Calculated properties

[a learned potential, Reuss's bound at 300 K, on a structure that the potential relaxed and DFT didn't] Yb2Pb (space group P63/mmc): Reuss bulk modulus at 300 K by a learned potential = 35.2 GPa
[PET-OMAD, Reuss's bound at 300 K (on a structure that the potential relaxed and DFT didn't)] magnesium orthotellurate (Mg3TeO6) (space group R-3, no. 148): Reuss bulk modulus at 300 K by a learned potential = 119 GPa
[a learned potential, Reuss's bound at 300 K, on a structure that the potential relaxed and DFT didn't] LuIr2In (space group Fm-3m): Reuss bulk modulus at 300 K by a learned potential = 173.7 GPa
[a learned potential, Reuss's bound at 300 K, on a structure that the potential relaxed and DFT didn't] Hf2Zr3Rh3N (space group P6_3/mcm, no. 193): Reuss bulk modulus at 300 K by a learned potential = 172.9 GPa
[PET-OMat, Reuss's bound at 300 K (on a structure that the potential relaxed and DFT didn't)] neodymium orthoniobate (NdNbO4) (space group I4_1/amd, no. 141): Reuss bulk modulus at 300 K by a learned potential = 110 GPa
[a learned potential, Reuss's bound at 300 K, on a structure that the potential relaxed and DFT didn't] CaAgBi (space group Pnma): Reuss bulk modulus at 300 K by a learned potential = 47.7 GPa
[a learned potential, Reuss's bound at 300 K, on a structure that the potential relaxed and DFT didn't] neodymium borate (NdBO3) (space group Pnma, no. 62): Reuss bulk modulus at 300 K by a learned potential = 115.3 GPa
[a learned potential, Reuss's bound at 300 K, on a structure that the potential relaxed and DFT didn't] Ni3Ga4Al3 (space group Im-3m, no. 229): Reuss bulk modulus at 300 K by a learned potential = 108.7 GPa
[a learned potential, Reuss's bound at 300 K, on a structure that the potential relaxed and DFT didn't] Mg4Ir7Ge6 (space group Im-3m, no. 229): Reuss bulk modulus at 300 K by a learned potential = 170.3 GPa
[PET-MAD, Reuss's bound at 300 K (on a structure that the potential relaxed and DFT didn't)] alpha-ThSi2-type lanthanum disilicide (space group I4_1/amd, no. 141): Reuss bulk modulus at 300 K by a learned potential = 64 GPa